Calculated properties

- TiCo4Pt (space group F-43m): PBEsol net moment 0.91 μB/atom
- Mn2ZnS4 (space group Fd-3m): r2SCAN bulk modulus 83 GPa
- Pt2PdMg3Y3 (space group P-62m): r2SCAN calculated band gap 0.00 eV
- V2SnSrO8 (space group P-3m1): r2SCAN hole mass (in the ab plane) 1.5 m_e
- CaNbRu (space group P4/nmm): r2SCAN resistivity times mean free path along worst axis 44.3 ×10⁻¹⁶ Ω m², spin polarisation of current 28 %
- Suzuki-type CdNa6Cl8, S(Cl) center, Wyckoff 24e, fractional coordinates (0.24, 0, 0), defect formation energy minimized over allowed chemical potentials: r2SCAN with HSE06 band edges formation energy with Fermi level at valence band top (charge +3) -1.05 eV, formation energy with Fermi level at valence band top (charge +2) -0.45 eV, formation energy with Fermi level at valence band top (charge +1) 0.39 eV, formation energy with Fermi level at valence band top (charge 0) 1.98 eV, formation energy with Fermi level at valence band top (charge -1) 4.52 eV
- junction between AlN and AlxGa1−xN (x = 0.5) on Al0.35Ga0.65N(0001): HSE06+SOC (remark: this method failed a lab check: barrier for holes) hole barrier from the first layer into the second -0.209 eV
- Mg8RuCu2 (space group Immm): r2SCAN states at the Fermi level 0.35 per eV per atom
- glassy HfO2-ZrO2-TiO2 (40 mol% ZrO2 and 13 mol% TiO2, balance HfO2): r2SCAN+rVV10 (remark: a learned potential made the glass) density 7.439 g/cm³, Young's modulus 152.403 GPa, mean coordination of the cations 6.565, mean bond length 2.106 Å, formation energy -3.657 eV/atom
- AgSeO3 (space group P21/m): r2SCAN mean spins with what they induce (Ag) 0.42 μB
- AgHgAl2O4 (space group P-6m2): SevenNet-l3i5 (machine-learned potential) energy of formation -1.90 eV/atom
- NpAgNaS3 (space group P2_1/m): HSE06 calculated least direct gap 2.10 eV
- Al2SrSiS6 (space group C2/c): r2SCAN+rVV10 volume 24.6 Å³/atom
- CuPt6Rh2 (space group C2/m): r2SCAN sizes of spin moments (with spin-orbit coupling, Rh) 0.76 μB, sizes of spin moments (with spin-orbit coupling, Pt) 0.23 μB, net spin moment (with spin-orbit coupling) 2.89 μB per formula unit
- ZrTe3 (space group P2_1/m), (001) slab: r2SCAN+rVV10 surface energy 0.20 J/m2
- Mg5CaSe6 (space group C2/m), conduction-band electrons: HSE06+SOC Seebeck coefficient at 300 K (doping 1e+18 per cm³) -426 μV/K, Seebeck coefficient at 300 K (doping 1e+19 per cm³) -235 μV/K, Seebeck coefficient at 300 K (doping 1e+20 per cm³) -92 μV/K, Seebeck coefficient at 300 K (doping 1e+21 per cm³) -26 μV/K
- rutile VO2: r2SCAN+U rms displacement at 298 K (V, c) 0.069 Å, rms displacement at 298 K (V, perpendicular to c) 0.068 Å, rms displacement at 298 K (O, c) 0.070 Å, rms displacement at 298 K (O, perpendicular to c) 0.073 Å
- CaAgK2Cl5 (space group Cmc2_1): r2SCAN+rVV10 gap slope with pressure 27.0 meV/GPa, calculated gap slope with log volume -0.66 eV, calculated least direct gap slope with log volume -0.66 eV, hydrostatic bulk modulus 24.5 GPa
- AlAcBaS4 (space group P2_1/m): r2SCAN+rVV10 energy above hull 0.0 meV/atom, cohesive energy 5.32 eV/atom, density 4.65 g/cm³, formation energy with spin-orbit coupling -2.155 eV/atom
- Ga2Rh4FeMn (space group P4/mmm): r2SCAN site moments (Mn) 3.86 μB, site moments (Fe) 3.40 μB, site moments (Rh) 0.51 μB
- w-AlN, Zn(Al)–Hf(Al) center: r2SCAN (remark: at or just beyond a band edge in HSE06) transition level above valence band (-1/-2) 5.33 eV
- Ca2OBr2 (space group P21/c): r2SCAN density 3.44 g/cm³, energy above competing phases 22 meV/atom, cohesive energy 4.59 eV/atom
- Ca4YO10B3 (space group Cm): r2SCAN (remark: signs depend on the cell's orientation) piezoelectric stress coefficient (e31) 0.38 C/m², piezoelectric stress coefficient (e32) 0.52 C/m², piezoelectric stress coefficient (e33) -0.14 C/m², piezoelectric stress coefficient (e35) -0.08 C/m²
- PuCs2I2Cl4 (space group I4/mmm): HSE06 calculated least direct gap 2.09 eV
- Lu5Si3 on Si(111), with segregated Au: r2SCAN interface energy 0.38 J/m²
- GaBiTe (space group Cm), Se(Te) center, 2a site (0.78, 0, 0.21), most favorable growth conditions for the defect: r2SCAN+rVV10 with HSE06 band edges formation energy with Fermi level in mid gap 0.07 eV
- Ba3CaAu2 (space group C2/m): r2SCAN energy above hull 23 meV/atom, cohesive energy 3.07 eV/atom, density 5.46 g/cm³, formation energy with spin-orbit coupling -0.571 eV/atom
- Cu2ZnSiSeS3 (space group Cm): r2SCAN field gradient Vzz (Cu) -1.94 ×10²¹ V/m², field gradient's asymmetry (Cu) 0.98, quadrupole coupling size (Cu) 10.3 MHz, highest NQR line (Cu) 5.93 MHz, field gradient Vzz (Zn) 3.11 ×10²¹ V/m², field gradient's asymmetry (Zn) 0.06
- YBa2S3 (space group P-3m1): r2SCAN+rVV10 elastic constant (C11) 101 GPa, elastic constant (C12) 30.6 GPa, elastic constant (C13) 47.1 GPa, elastic constant (C33) 107 GPa, elastic constant (C44) 51.6 GPa, elastic constant (C14) 19.3 GPa
- Au2Pd3Ca (space group P6/mmm): r2SCAN shear modulus 46.2 GPa, Young's modulus 123 GPa, Poisson ratio 0.33, density 11 g/cm³, hydrostatic bulk modulus 119 GPa, universal anisotropy index 0.28
- Sn4S3Se4Te (space group R3m), neutral Te(Sn) center (next to 3 S and 3 Se), supercell size: 24 atoms: r2SCAN mean outward shift of the defect site's first shell of neighbours 0.092 Å, largest shift of a host atom 0.102 Å
- Li3Bi2NpSe6 (space group C2/m): r2SCAN field gradient Vzz (Bi) -2.16 ×10²¹ V/m², field gradient's asymmetry (Bi) 0.34, quadrupole coupling size (Bi) 22.1 MHz, highest NQR line (Bi) 3.64 MHz